copper tin telluride Cu2SnTe3 (Cmc21, orthorhombic), under biaxial strain of +2% in the (001) plane; BEEF-vdW; density of states within about 0.4 eV of the Fermi energy: 0.337 states/eV per atom
Ti5AlSn3 intermetallic (P63/mcm, hexagonal); DFT (r2SCAN); formation energy per atom: -0.43 eV per atom
W5RuNi2 intermetallic (P-4m2, tetragonal); PET-OMat-S (machine-learned potential); B_0: 274 GPa
Ge5SiC (Imm2, orthorhombic), In_Ge center (site 7 of 10), dopant: In, 10%; GFN1-xTB (tight binding); density of states within about 0.4 eV of the Fermi energy: 0.174 states/eV per atom